First-principles data

Formula & Space group & Method & Remark & Formation enthalpy [eV atom⁻¹] \\
\hline
SrAl2 & I41/amd & r2SCAN+SOC & - & -0.25 \\
AgAl$_{6}$CoRu$_{2}$ & Amm2, No. 38 & BEEF-vdW & doubtful: it includes the strain energy of another functional's geometry & -0.42 \\
F$_{2}$I$_{2}$O$_{3}$W$_{2}$ & C2/m, No. 12 & r2SCAN+D4 & - & -1.78 \\
CrMnV$_{2}$ & F$\bar{4}$3m, No. 216 & r2SCAN meta-GGA & - & -0.04 \\
IrNiSi$_{2}$ & Pmm2, No. 25 & r2SCAN meta-GGA & - & -0.50 \\
Al$_{3}$Au$_{4}$Ga & P4/mmm, No. 123 & HSE06 hybrid DFT & doubtful: it includes the strain energy of another functional's geometry & -0.18 \\
As$_{6}$Cd$_{2}$Ge$_{3}$Mg & C2, No. 5 & r2SCAN meta-GGA & - & -0.16 \\
Al$_{3}$MoRu$_{4}$ & P4/mmm, No. 123 & DFT (PBEsol) & - & -0.55 \\
CsRb$_{3}$Te$_{4}$ & Pm, No. 6 & PET-OMAD-S (machine-learned potential) & - & -0.82 \\
Fr$_{2}$LiCmI$_{6}$ & Fm$\bar{3}$m, No. 225 & r2SCAN+rVV10 & - & -1.62 \\
IrNiSe$_{6}$ & P$\bar{1}$, No. 2 & r2SCAN meta-GGA & - & -0.22 \\
Cs$_{3}$FeLiO$_{4}$ & Cc, No. 9 & r2SCAN+U & - & -1.62 \\
Bi$_{2}$La$_{5}$Sn$_{2}$ & Cmce, No. 64 & r2SCAN+rVV10 & - & -1.08 \\
AlLa$_{3}$S$_{7}$Zn & P6$_{3}$, No. 173 & r2SCAN meta-GGA & - & -2.02 \\
LaAlSeS & Pm & DFT-LDA & - & -1.51 \\
TiSnPtTe6 & P3m1 & optB88-vdW & - & -0.37 \\